DFT results

MoCuAl₂ in Cmmm, Al_{Mo}×, 32 atoms per supercell
functional: DFT (LDA)
near-Fermi-level density of states (DOS, window half-width ≈ 0.4 eV): 0.394 states/eV per atom

Au₃Sb₂ in P2₁/c, Cd_{Au} (6-fold site), 1 out of 18
functional: HSE03
near-Fermi-level density of states (DOS, window half-width ≈ 0.4 eV): 0.297 states/eV per atom

SrPd₂Bi₂ in P1̄, Sr_{Bi}× (4-fold site), 30 atoms per supercell
functional: DFT (r2SCAN)
near-Fermi-level density of states (DOS, window half-width ≈ 0.4 eV): 0.442 states/eV per atom

9R-BaRuO3 in R-3m, -3.6% uniaxial strain along [11-20]
functional: vdW-DF3-opt1
remark: doubtful: the average over energy may be far from the value at the Fermi level itself, and can even change the other way
near-Fermi-level density of states (DOS, window half-width ≈ 0.4 eV): 0.587 states/eV per atom

Ti₂RuB₂ in P4/mbm, Ru_{Ti}×, 30 atoms per supercell
functional: DFT (PBEsol)
near-Fermi-level density of states (DOS, window half-width ≈ 0.4 eV): 0.419 states/eV per atom

Ru₅NiAl₆ in P4/mmm, Pd_{Ru} (site 2 of 3), 1 out of 20
functional: mBEEF
near-Fermi-level density of states (DOS, window half-width ≈ 0.4 eV): 0.564 states/eV per atom

Sr₅Ga₂Bi in Fmmm, Si_{Ga}, 1 out of 8
functional: DFT (PBEsol)
near-Fermi-level density of states (DOS, window half-width ≈ 0.4 eV): 0.785 states/eV per atom

Mg₃AuN in Pm3̄m, Se_{N}, 1 out of 8
functional: hybrid DFT (HSE06)
near-Fermi-level density of states (DOS, window half-width ≈ 0.4 eV): 0.272 states/eV per atom

V₂PtAuNi₈ in P4̄m2
functional: rVV10
near-Fermi-level density of states (DOS, window half-width ≈ 0.4 eV): 1.050 states/eV per atom

Hf2TaVCr8 in P-4m2
functional: MS-B86bl
near-Fermi-level density of states (DOS, window half-width ≈ 0.4 eV): 0.723 states/eV per atom

TaV3S4Se4 in P3m1
functional: r2SCAN+D3(BJ)
near-Fermi-level density of states (DOS, window half-width ≈ 0.4 eV): 0.301 states/eV per atom
electron spin polarization in an energy window around E_F: 3.47 %
maximum local spin moment: 1.075 μB

tantalum disulfide (TaS₂) in R3̄m
functional: DFT (LDA)
near-Fermi-level density of states (DOS, window half-width ≈ 0.4 eV): 0.440 states/eV per atom